Calculated properties

According to r²SCAN, Y4P3Te [P63/mmc] has an energy above hull of 0.0 meV/atom, a cohesive energy of 5.48 eV/atom, a states at Fermi level of 0.19 per eV per atom, an unenhanced Sommerfeld coefficient of 3.52 mJ/(mol K²), a density of 4.90 g/cm³ and a formation energy with spin-orbit coupling of -1.860 eV/atom.
According to PBEsol+DMFT, Sr3Rh7Cu2 [R-3m, rhombohedral] (under 2.5 GPa) has an electronic heat capacity coefficient γ of 35.76 mJ/(mol K²).
According to r²SCAN+U, SrMg14VO16 [Pmmm, orthorhombic] has an isochoric heat capacity (50 K) of 32 J/(mol K), an isochoric heat capacity (100 K) of 182 J/(mol K), an isochoric heat capacity (200 K) of 474 J/(mol K), an isochoric heat capacity (298 K) of 614 J/(mol K), an isochoric heat capacity (600 K) of 746 J/(mol K) and an isochoric heat capacity (1000 K) of 778 J/(mol K).
At the r²SCAN level, Pd2Al [Pnma, orthorhombic] shows an energy above hull of 0.0 meV/atom, a cohesive energy of 4.76 eV/atom, a states at Fermi level of 0.37 per eV per atom, an unenhanced Sommerfeld coefficient of 2.64 mJ/(mol K²) and a density of 9.26 g/cm³. In the lab, it shows a density of 9.339 g/cm³ (X-ray).
At the r²SCAN level, Ca2Cu2Ga [Immm, orthorhombic] shows a vibrational entropy (50 K) of 19.5 J/(mol K), a vibrational entropy (100 K) of 67.0 J/(mol K), a vibrational entropy (200 K) of 139.0 J/(mol K), a vibrational entropy (298 K) of 186.0 J/(mol K), a vibrational entropy (600 K) of 271.5 J/(mol K) and a vibrational entropy (1000 K) of 334.5 J/(mol K).
At the r²SCAN level, LaRhAg [Pmma, orthorhombic] shows an energy above hull of 93 meV/atom, a cohesive energy of 4.54 eV/atom, a states at Fermi level of 0.56 per eV per atom, an unenhanced Sommerfeld coefficient of 3.93 mJ/(mol K²) and a density of 8.21 g/cm³.
According to r²SCAN, Au2BiP2 [Cmcm] has an energy above hull of 0.0 meV/atom, a cohesive energy of 3.31 eV/atom, a states at Fermi level of 0.36 per eV per atom, an unenhanced Sommerfeld coefficient of 4.20 mJ/(mol K²), a density of 10.44 g/cm³ and a formation energy with spin-orbit coupling of -0.143 eV/atom.
According to r²SCAN, Hf3CS3 [P2_1/m, monoclinic] has an energy above hull of 12 meV/atom, a cohesive energy of 6.69 eV/atom, a states at Fermi level of 0.19 per eV per atom, an unenhanced Sommerfeld coefficient of 3.15 mJ/(mol K²), a density of 8.64 g/cm³ and a formation energy with spin-orbit coupling of -1.608 eV/atom.
At the r²SCAN level, Sc3Mn2IrGe3 [Amm2, orthorhombic] shows an energy above hull of 0.0 meV/atom, a cohesive energy of 4.96 eV/atom, a states at Fermi level of 0.44 per eV per atom, an unenhanced Sommerfeld coefficient of 9.27 mJ/(mol K²), a density of 7.10 g/cm³ and a formation energy with spin-orbit coupling of -0.813 eV/atom.
At the PBEsol+DMFT level, TiCo6Ge6 [P6/mmm, hexagonal] shows an electronic heat capacity coefficient γ of 28.65 mJ/(mol K²).
According to r²SCAN, Ti5P3 [P63/mcm] has an energy above hull of 33 meV/atom, a cohesive energy of 5.40 eV/atom, a states at Fermi level of 0.87 per eV per atom, an unenhanced Sommerfeld coefficient of 16.40 mJ/(mol K²) and a density of 4.77 g/cm³. Measurements on it find a density of 4.82 g/cm³ (X-ray).
According to r²SCAN+rVV10, quasi-harmonic to first order, at constant pressure, with the electrons' part, if any, CaZrBi [P4/nmm, tetragonal] has a heat capacity at constant pressure at 300 K by r2SCAN of 73.5 J/(mol K).
At the PBEsol+DMFT level, CoCu4 [C2/m, monoclinic] shows an electronic heat capacity coefficient γ of 27.155 mJ/(mol K²).
At the r²SCAN level, Ba3Rh2Ga9 [Immm, orthorhombic] shows an energy above hull of 101 meV/atom, a cohesive energy of 3.55 eV/atom, a states at Fermi level of 0.35 per eV per atom, an unenhanced Sommerfeld coefficient of 11.8 mJ/(mol K²) and a density of 6.54 g/cm³.
At the r²SCAN+U level, Sr3Ni2CmO8 [Amm2] shows an energy above hull of 13 meV/atom, a states at Fermi level of 0.11 per eV per atom, an unenhanced Sommerfeld coefficient of 0.30 ×10⁻⁴ k_B/K per atom, a density of 7.10 g/cm³, a net moment of 8 μB per formula unit and a formation energy with spin-orbit coupling of -2.395 eV/atom.
According to r²SCAN+rVV10, glassy Ge25S36Si39 (remark: a learned potential made the glass) has a vibrational entropy at 300 K of 3.18 k_B per atom and a zero-point energy of 49.0 meV/atom.
At the PBEsol+DMFT level, a lacunar spinel V4GeSe8(001) slab (5.0 Å slab) shows an electronic heat capacity coefficient γ of 151.2 mJ/(mol K²).
At the r²SCAN+rVV10 level, amorphous Hf77Al15Zr8 oxynitride with 42% N (remark: a learned potential made the glass) shows a vibrational entropy at 300 K of 2.37 k_B per atom and a zero-point energy of 70.7 meV/atom.
At the PBEsol+DMFT level, TiRu3 [Pm-3m, cubic] shows an electronic heat capacity coefficient γ of 12.704 mJ/(mol K²).
According to r²SCAN, Mn3Sn2 [R-3m] has an energy above hull of 8 meV/atom, a cohesive energy of 3.29 eV/atom, a states at Fermi level of 0.67 per eV per atom, an unenhanced Sommerfeld coefficient of 7.85 mJ/(mol K²), a density of 7.10 g/cm³ and a formation energy with spin-orbit coupling of -0.053 eV/atom.
According to r²SCAN, Ti3Co5P4 [Pm] has an energy above hull of 37 meV/atom, a cohesive energy of 5.20 eV/atom, a states at Fermi level of 0.36 per eV per atom, an unenhanced Sommerfeld coefficient of 10.3 mJ/(mol K²) and a density of 6.62 g/cm³.
At the r²SCAN level, TiAs2 (titanium diarsenide) [Pnnm, orthorhombic] shows an energy above hull of 11 meV/atom, a cohesive energy of 4.17 eV/atom, a states at Fermi level of 0.18 per eV per atom, an unenhanced Sommerfeld coefficient of 1.29 mJ/(mol K²) and a density of 6.36 g/cm³.
According to r²SCAN, Ce3Pr2TbN6 [C2/m] has an energy above hull of 10 meV/atom, a states at Fermi level of 0.52 per eV per atom, an unenhanced Sommerfeld coefficient of 14.6 mJ/(mol K²), a density of 7.94 g/cm³ and a net moment without the 4f moments of Pr and Tb of 0.00 μB per formula unit.
At the r²SCAN level, CaPdSb [P-6m2, hexagonal] shows an energy above hull of 43 meV/atom, a cohesive energy of 3.88 eV/atom, a states at Fermi level of 0.34 per eV per atom, an unenhanced Sommerfeld coefficient of 2.40 mJ/(mol K²), a density of 6.35 g/cm³ and a formation energy with spin-orbit coupling of -0.968 eV/atom.